First-principles data

Formula & Space group & Functional & Result \\
\hline
LuIrBi & F-43m & r2SCAN+rVV10 & volume of the unit cell 280.8 Å³; number of atoms in the cell 12 \\
In2AlAs3 & P3m1 & r2SCAN meta-GGA & volume of the unit cell 159.1 Å³; number of formula units Z 1 \\
NiFe2 & I4/mmm & AM05 & volume of the unit cell 64.94 Å³; number of formula units Z 2 \\
CsHoAl4C4 & P-3m1 & r2SCAN meta-GGA & volume of the unit cell (Z = 1) 146.7 Å³ \\
PdSn & Pnma & r2SCAN meta-GGA & volume of the unit cell 156.1 Å³; number of formula units Z 4 \\
Sr2Ag2Te & P-3m1 & r2SCAN+rVV10 & volume of the unit cell (15 atoms) 457.8 Å³ \\
Ca2Ir3Al9 & Cmcm & r2SCAN meta-GGA & volume of the unit cell (56 atoms) 943.6 Å³ \\
MgIn2Po4 & I-42m & r2SCAN+rVV10 & volume of the unit cell 527.4 Å³; number of formula units Z 2 \\
Ge & Im-3m & HSE06 hybrid DFT & volume of the unit cell 37.60 Å³; number of atoms in the cell 2; volume per atom 18.80 Å³ \\
InSnBSe5 & P-1 & r2SCAN+rVV10 & volume of the unit cell (64 atoms) 1507 Å³ \\
Bi3AlSe6 & R3m & rVV10 & volume of the unit cell (hexagonal axes, Z = 3) 838.2 Å³ \\
SrZrO3 & P4mm & LAK & volume of the unit cell 73.24 Å³; number of formula units Z 1; volume per atom 14.65 Å³ \\
LaTlInBiSe4 & P2/m & r2SCAN0 & volume of the unit cell (Z = 1) 247.0 Å³ \\
ZrTiGe2 & Amm2 & DFT (PBE) & volume of the unit cell 142.6 Å³; number of atoms in the cell 8; volume per atom 17.82 Å³ \\
ordered Mg0.75Zn0.25Se0.25Te0.75 & Pm & DFT (PBEsol) & volume of the unit cell (8 atoms) 241.1 Å³ \\
Ba2CuInS4 & P21/c & r2SCAN meta-GGA & volume of the unit cell (32 atoms) 874.9 Å³ \\